LuTa₃B₈ (P6/mmm, No. 191) was studied in r²SCAN, where its unit cell volume equals 114.0 Å³ and its number of atoms in the cell equals 12.